With DFT-PBEsol, we obtain for CrV2Ti (space group P4/mmm, tetragonal) (remark: without LO-TO splitting) a highest-frequency Γ mode without LO–TO splitting of 281 1/cm.
Calculations on InAuPdMn (space group F-43m, cubic) with DFT (r2SCAN) yield a V/N of 17.1 Å³ per atom.
Calculations on In2HgSe4 (space group I-4, tetragonal) with r2SCAN+SOC (remark: The undoped crystal's own electrons and holes change the coefficient by 10 μV/K or more up to 10¹⁸ per cm³ at 900 K, and the second set's often at heavier doping and lower temperature too. Those values hang on the gap, and on giving electrons and holes the same relaxation time. r2SCAN usually makes a gap too narrow. HSE06 gives these bands a gap of 1.33 eV) yield a S_undoped(600 K) of -586 μV/K and a S_undoped(900 K) of -392 μV/K.
Calculations on Mo2W3Nb (space group Imma, orthorhombic) with DFT (r2SCAN) yield a shear modulus of elasticity of 129 GPa and a Young modulus of 336 GPa.
Calculations on W3Ti3B4 (space group Amm2, orthorhombic) with DFT (r2SCAN) yield an unscreened free-carrier plasma energy ħω_p of 3.99 eV, a smallest principal Drude plasma energy ħω_p of 3.09 eV, a lowest plasmon excitation energy of 23.27 eV, an absorptance averaged over the solar spectrum in the opaque limit of 44 %, a luminous transmittance T_lum for a 10 nm thin film of 19 % and a spectral width of the indefinite-permittivity range of 0.00 eV.
With DFT (r2SCAN), we obtain for the (112) face of Ga4Au3Ba (space group P4/mmm, tetragonal) a work function of 3.78 eV.
With DFT (r2SCAN), we obtain for Al2La5Ge2 (space group Cmce, orthorhombic) a main component Vzz of the EFG tensor at Al of -1.23 ×10²¹ V/m², an asymmetry parameter η of the Al EFG tensor of 0.80, an Al quadrupolar coupling magnitude of 4.37 MHz, a highest nuclear quadrupole resonance frequency of aluminum of 1.19 MHz, a main component Vzz of the EFG tensor at Ge of 3.88 ×10²¹ V/m² and an asymmetry parameter η of the Ge EFG tensor of 0.22.
Calculations on Zn4RbAs3 (space group P4/mmm, tetragonal) with DFT (r2SCAN) yield a Bader volume averaged over Rb sites of 28.6 Å^3, a Bader volume averaged over Zn sites of 14.9 Å^3 and a Bader volume averaged over As sites of 30.3 Å^3.
With PBEsol+SOC, we obtain for Sc3As2Te (space group I4/mmm, tetragonal) a λe-ph of 0.24, a Σλ_ν/λ for the three lowest phonon branches (ν = 1–3) of 20 %, a superconducting transition temperature of 0.00 K, a superconducting critical temperature Tc (anisotropic calculation) of 0.00 K, a renormalized Sommerfeld coefficient γ0(1 + λep) of 5.5 mJ/(K² mol of formula units) and a sum of the spin-up and spin-down DOS at the Fermi energy of 0.31 per eV per atom.
With r2SCAN+rVV10, we obtain for the (001) face of BiAsSe (space group C2/m, monoclinic) (outermost layer Se, subsurface Bi) an E_surf of 0.23 J m-2.
With r2SCAN+rVV10, we obtain for Au(111) on Hf-ended SrHfO3(010) (orthorhombic perovskite structure) (remark: this method failed a lab check: a work of adhesion's change between two substrates) a work of separation (WoS) of 0.98 J m-2, a W_adh (upper limit 2 × metal surface energy) of 0.98 J m-2 and a Young–Dupré contact angle of 102 deg.
With r2SCAN with HSE06 band edges, we obtain for a missing tantalum atom in TaAlO4 (space group C2/m, monoclinic) (Δμ at the growth limit of lowest defect ΔHf) a formation energy (EF = Eg/2) of 6.51 eV.
With DFT (r2SCAN), we obtain for RuMgLi2O4 (space group P2/m, monoclinic) a Ru quadrupolar coupling magnitude of 112 MHz and a highest nuclear quadrupole resonance frequency of ruthenium of 33.5 MHz.
Calculations on ZrBi2CaO6 (space group R3, rhombohedral) with DFT (r2SCAN) yield a Fröhlich coupling constant α for electrons of 2.55, a conduction-band polaron binding energy of 151 meV, a polaron-renormalized electron effective mass of 1.6 m0 and a mean energy of the longitudinal polar phonons of 57 meV.
Calculations on NiCu3 (space group P4/mmm) with r2SCAN+rVV10 yield a density of states N(E) averaged over approximately EF ± 0.4 eV of 0.706 states/eV per atom.
With r2SCAN+rVV10, we obtain for Ni2Ac2Se (space group R-3m, rhombohedral) a Re(ε) at 633 nm of 1.6 and an optical dielectric constant (imaginary part, 633 nm) of 11.
With r2SCAN+rVV10 shifted to the HSE06 gap, we obtain for RuHg2Br8 (space group P-1, triclinic) a refractive index at 589 nm for light polarized at 45° to a of 1.39, a refractive index at 589 nm for light polarized at 47° to a of 2.16 and a RI at 589 nm (55° from the c axis) of 2.58.
With PET-OMat-S (machine-learned potential), we obtain for CaCu4In (space group F-43m) (-1.5% uniaxial strain along [001]) a V/N of 15.8 Å³ per atom.
With DFT (r2SCAN), we obtain for Rh6WSc (space group P4/mmm, tetragonal) an ε2^inter(0.5 eV) of 49, an ε2^inter(0.75 eV) of 47, an ε2^inter(1 eV) of 46, an ε2^inter(1.25 eV) of 44, an ε2^inter(1.5 eV) of 49 and an ε2^inter(2 eV) of 45.
Calculations on VYRbCl6 (space group P-31c, trigonal) with r2SCAN+U+rVV10 yield a me* of 6.00 m0.
Calculations on Ga2ZnV (space group I-4m2, tetragonal) with DFT (r2SCAN) yield a shear modulus of elasticity of 78.5 GPa, a Young modulus of 194 GPa, a Poisson ratio of 0.23, a mass per unit volume of 7.37 g/cm^3, a K of 121 GPa and a universal anisotropy index A^U of 0.40.
With DFT (r2SCAN), we obtain for Li2RhSb (space group F-43m) a mass per unit volume of 6.563 g/cm^3, an average nearest-neighbor distance ⟨dNN⟩ of 2.696 Å, a cell parameter a of 6.227 Å and a Rh-site bond length averaged over the 8 nearest neighbours of 2.696 Å.
With r2SCAN+rVV10, we obtain for C14H11DyN2O11 (space group P-1, triclinic) a me* of 5.70 m0.
With r2SCAN+U, we obtain for the (010) face of hübnerite (WMnO4) (outermost layer 2 O, subsurface Mn) an outward shift δz of outer O atoms with respect to mid-slab of 0.01 Å.
Calculations on Sn2NiMgO6 (space group R3, rhombohedral) (↑↓↑↓ spin stacking of (10-10) planes) with DFT-PBEsol yield a maximum spin magnetic moment on a single atom of 1.561 μB and a total energy relative to the FM-initialised calculation of -3.49 meV per Ni atom.
Calculations on CoZr3CsP2Se2 (space group P3m1, trigonal) with DFT (r2SCAN) (remark: the magnetic order is undecided) yield a net magnetization of 0.00 μB per atom.
With r2SCAN+rVV10, we obtain for a substitutionally disordered alloy of Cu2HgSnTe3.6S0.4 (space group I-42m, tetragonal) a formation energy from the elements of -0.18 eV/atom.
With r2SCAN+rVV10, we obtain for YPbSbI2 (space group P3m1, trigonal) a V/N of 36.6 Å³ per atom.
With DFT (r2SCAN), we obtain for K2BeC4O8 (space group Pnma, orthorhombic) an n-type DOS effective mass of 9.6 m0, an effective density of states in the conduction band at 300 K of 7.4e+20 cm⁻³, a ΔE to next CB of 0.00 eV, a hole effective mass mp* of 14 m0, a density of states effective mass of holes of 14 m0 and an effective valence band density of states (300 K) of 1.3e+21 cm⁻³.
Calculations on MnDyGe (space group Pnma, orthorhombic) with DFT (r2SCAN) yield a bulk modulus of 83 GPa.
With DFT (r2SCAN), we obtain for Ru5Zr2HfB2 (space group P4/mbm, tetragonal) a boron 2p occupation number per atom of 2.4 and an EF-referenced center of mass of the occupied B 2p partial DOS of -3.91 eV.
With r2SCAN+rVV10, we obtain for Mg3HgPo4 (space group Pmn21) (temperature: 300) a c-axis lattice thermal conductivity at 300 K from the Boltzmann transport equation with r2SCAN of 0.67 W/m·K.